compound; symmetry; system; method; remark; result
Ni₆SnTe₂; I4̄m2; -; r²SCAN; -; "density ρ 8.43 g/cm³; formation energy with respect to competing phases 101 meV atom⁻¹; atomisation energy per atom 4.05 eV per atom; density of states at the Fermi level 0.60 per eV per atom"
Ca₂CrNbO₆; P2₁/c; -; HSE06; -; largest sphere-integrated Cr moment magnitude 2.43 μ_B
Rh3AuGe4; Pm; -; r²SCAN; -; ρλ along the worst axis 48.8 ×10⁻¹⁶ Ω m²
ordered Cu₂Te₀.₅Se₂.₅; Pmmn; -; r²SCAN; -; electronic DOS at the Fermi energy 0.64 per eV per atom
C34H24Te2; C2/c; -; r2SCAN+D4; -; calculated energy gap 0.65 eV
E-type gadolinium disilicate; Pnma; -; r²SCAN; without scattering by spins; "lattice thermal conductivity κa at 300 K from r2SCAN BTE calculations 4.11 W m⁻¹ K⁻¹; BTE-calculated b-direction phonon thermal conductivity κph at 300 K in r2SCAN 5.52 W m⁻¹ K⁻¹; κL along c at 300 K (r2SCAN-BTE) 4.65 W m⁻¹ K⁻¹; κL (avg., isotopically pure, 300 K, r2SCAN-BTE) 4.81 W m⁻¹ K⁻¹; max. principal κL (300 K, BTE, r2SCAN) 5.52 W m⁻¹ K⁻¹"
CuMn2V3(PO4)6; P1; -; r2SCAN+U; -; "ΔE_hull 31 meV atom⁻¹; density ρ 3.42 g/cm³"
Y₆SbAs₃Se₂; C2/m; -; r2SCAN+rVV10; -; calculated Eg (with SOC) 0.00 eV
Sr₅Sb₂O₂; Ima2; -; r2SCAN+rVV10; -; "ΔE_hull 69 meV atom⁻¹; atomisation energy per atom 4.38 eV per atom; density ρ 4.51 g/cm³; E_form (SOC) -2.042 eV per atom"
BaPt₆Si₄; P1; -; r²SCAN; -; "bare conduction-electron plasma energy Ep 2.45 eV; minimum Drude plasma frequency over polarization directions 2.17 eV; position of the lowest plasmon resonance 14.90 eV; plasmonic FOM (−Re ε/Im ε) at 633 nm 0.05; solar absorptance αs (opaque) 45 %; visible transmittance T_vis at a film thickness of 10 nm 30 %"
Se₀.₃₃Te₀.₂₅Ga₀.₂₄Sb₀.₁₈ glass; -; -; r2SCAN+rVV10; "a learned potential made the glass; its conductivities tend to be high"; "minimum thermal conductivity κ_min at 300 K from the Cahill model 0.30 W m⁻¹ K⁻¹; high-temperature minimum thermal conductivity (Cahill model) 0.30 W m⁻¹ K⁻¹; longitudinal sound velocity 2.54 km s⁻¹; transverse elastic wave velocity 1.41 km s⁻¹"
P63/mmc Ti2InN(10-10) on P42/mnm MgF2(100); -; -; r2SCAN+rVV10; this method failed a lab check: work of separation; work of separation (WoS) 0.75 J m-2
Na₃V₅Se₁₀; P1; -; r²SCAN; -; net magnetization 0.44 Bohr magnetons per atom
Ca₅Au₂In; I4/mcm; -; r²SCAN; -; "interband ε2 at 0.5 eV 78; interband ε2 at 0.75 eV 41; interband ε2 at 1 eV 30; interband ε2 at 1.25 eV 26; interband ε2 at 1.5 eV 19; interband ε2 at 2 eV 11"
CuNb₃O₈; P2₁/c; vacancy on the Nb sublattice (VNb), site 4e at 0.25 0.75 0.42, in the growth that favours it most; r2SCAN with HSE06 band edges; further charges may be stable; defect formation energy with EF halfway between the VBM and CBM -0.40 eV
Sc2TaPd9; P4/mmm; -; r²SCAN; -; "modulus of rigidity 86 GPa; Young modulus 223 GPa"